DFT results

We ran r²SCAN on Mn2NbGa intermetallic in P4/mmm and found that its reflectance (450 nm) is 50 %, its reflectance (550 nm) is 47 %, its reflectance (633 nm) is 50 % and its reflectance (650 nm) is 50 %.

We ran r²SCAN on LaZn2Ga intermetallic in Amm2 and found that its reflectance (450 nm) is 62 %, its reflectance (550 nm) is 64 %, its reflectance (633 nm) is 62 % and its reflectance (650 nm) is 61 %.

When Mg2Pt3Zn2 intermetallic in C2/m is calculated with r²SCAN, the reflectance (450 nm) is 58 %, the reflectance (550 nm) is 63 %, the reflectance (633 nm) is 66 % and the reflectance (650 nm) is 66 %.

When Cu2AgGa in Pmmn is calculated with r²SCAN, the reflectance (450 nm) is 41 %, the reflectance (550 nm) is 71 %, the reflectance (633 nm) is 84 % and the reflectance (650 nm) is 85 %.

We ran r²SCAN on LaPdSn3 intermetallic in Pmn21 and found that its reflectance (450 nm) is 60 %, its reflectance (550 nm) is 60 %, its reflectance (633 nm) is 60 % and its reflectance (650 nm) is 60 %.

We ran r²SCAN on CaPtInSn in C2/m and found that its reflectance (450 nm) is 55 %, its reflectance (550 nm) is 50 %, its reflectance (633 nm) is 51 % and its reflectance (650 nm) is 51 %.

We ran r²SCAN on LaPdAl5 intermetallic in P4/mmm and found that its reflectance (450 nm) is 61 %, its reflectance (550 nm) is 56 %, its reflectance (633 nm) is 56 % and its reflectance (650 nm) is 56 %.

We ran r²SCAN on MgZrRhCu intermetallic in F-43m and found that its reflectance (450 nm) is 50 %, its reflectance (550 nm) is 40 %, its reflectance (633 nm) is 38 % and its reflectance (650 nm) is 40 %.

When Ti2NbC2 in C2/c is calculated with r²SCAN, the reflectance (450 nm) is 43 %, the reflectance (550 nm) is 46 %, the reflectance (633 nm) is 50 % and the reflectance (650 nm) is 51 %.

We ran r²SCAN on Y2Ir2In intermetallic in C2/c and found that its reflectance (450 nm) is 47 %, its reflectance (550 nm) is 49 %, its reflectance (633 nm) is 48 % and its reflectance (650 nm) is 48 %.

We ran r²SCAN on SrPd2Al3 in Cmcm and found that its reflectance (450 nm) is 48 %, its reflectance (550 nm) is 51 %, its reflectance (633 nm) is 50 % and its reflectance (650 nm) is 51 %.

We ran r²SCAN on HfNiCu in Cmmm and found that its reflectance (450 nm) is 49 %, its reflectance (550 nm) is 45 %, its reflectance (633 nm) is 45 % and its reflectance (650 nm) is 45 %.

When CaRu2GaP in I4mm is calculated with r²SCAN, the reflectance (450 nm) is 43 %, the reflectance (550 nm) is 47 %, the reflectance (633 nm) is 44 % and the reflectance (650 nm) is 44 %.

We ran r²SCAN on CoRhIr2 intermetallic in I4/mmm and found that its reflectance (450 nm) is 76 %, its reflectance (550 nm) is 75 %, its reflectance (633 nm) is 75 % and its reflectance (650 nm) is 75 %.

We ran r²SCAN on ordered Hf0.5Zr0.5CuGe2 in P4mm and found that its reflectance (450 nm) is 48 %, its reflectance (550 nm) is 56 %, its reflectance (633 nm) is 53 % and its reflectance (650 nm) is 53 %.

When the calcium magnesium nickel germanide Ca2MgNi3Ge4 in P-4m2 is calculated with r²SCAN, the reflectance (450 nm) is 35 %, the reflectance (550 nm) is 53 %, the reflectance (633 nm) is 58 % and the reflectance (650 nm) is 59 %.

We ran r²SCAN on Zr2Ni3Si4 in Cmce and found that its reflectance (450 nm) is 46 %, its reflectance (550 nm) is 46 %, its reflectance (633 nm) is 49 % and its reflectance (650 nm) is 49 %.

When Mg4PdGa intermetallic in I422 is calculated with r²SCAN, the reflectance (450 nm) is 71 %, the reflectance (550 nm) is 76 %, the reflectance (633 nm) is 77 % and the reflectance (650 nm) is 77 %.

When the nickel gallium arsenide Ni6GaAs in P4/mmm is calculated with r²SCAN, the reflectance (450 nm) is 59 %, the reflectance (550 nm) is 67 %, the reflectance (633 nm) is 71 % and the reflectance (650 nm) is 72 %.

We ran r²SCAN on Nb12Sn3Bi intermetallic in Pmmm and found that its reflectance (450 nm) is 54 %, its reflectance (550 nm) is 55 %, its reflectance (633 nm) is 57 % and its reflectance (650 nm) is 57 %.

We ran r²SCAN on FeCoIr2 intermetallic in I-4m2 and found that its reflectance (450 nm) is 69 %, its reflectance (550 nm) is 66 %, its reflectance (633 nm) is 64 % and its reflectance (650 nm) is 64 %.

When dimagnesium plumbide in Pnma is calculated with r²SCAN, the reflectance (450 nm) is 69 %, the reflectance (550 nm) is 67 %, the reflectance (633 nm) is 63 % and the reflectance (650 nm) is 62 %.

We ran r²SCAN on the strontium palladium germanide Sr3Pd2Ge3 in Cmcm and found that its reflectance (450 nm) is 43 %, its reflectance (550 nm) is 45 %, its reflectance (633 nm) is 48 % and its reflectance (650 nm) is 50 %.

When the strontium bismuth gold selenide SrBiAuSe3 in P21/m is calculated with r2SCAN+rVV10, the reflectance (450 nm) is 40 %, the reflectance (550 nm) is 36 %, the reflectance (633 nm) is 34 % and the reflectance (650 nm) is 33 %.